With rVV10, we obtain for Zn2GeO4 (R-3) a ΔEf of -1.65 eV atom⁻¹.
With PBEsol, we obtain for Bi3Se3O (P63/m) a ΔEf of -0.51 eV atom⁻¹.